Calculations on a pair made of Hf-site Sc and Hf-site Sc in monoclinic HfO2 (P2_1/c) with r2SCAN yield a metastable charge-state transition level (0/-) referenced to the VBM of 0.52 eV and a metastable charge-state transition level (-/2-) referenced to the VBM of 0.31 eV.